Simulation summary

* strontium scandium rhodium boride (SrScRh6B4) [Pmmm]: r²SCAN magnetization 0.020 T, spin polarization of the density of states at the Fermi level 9 %
* Li3VCl6 [C2]: r²SCAN+U magnetization 0.12 T
* cesium potassium yttrium fluoride (Cs3K2YF9) [P-3m1]: r²SCAN magnetization 0.035 T, spin polarization of the density of states at the Fermi level -100 %
* MgHf3Ir4 [R-3m]: r²SCAN magnetization 0.11 T, spin polarization of the density of states at the Fermi level -11 %
* CuGa2SeS3 [P1]: r²SCAN magnetization 0.074 T, spin polarization of the density of states at the Fermi level -67 %
* Hf4Fe2In5 intermetallic [P2/m]: r²SCAN magnetization 0.094 T, spin polarization of the density of states at the Fermi level 18 %
* Ni4Pt7Al intermetallic [P-1]: r²SCAN magnetization 0.35 T, spin polarization of the density of states at the Fermi level -54 %
* VNi15Al4 intermetallic [P4/mmm]: r²SCAN magnetization 0.14 T, spin polarization of the density of states at the Fermi level -64 %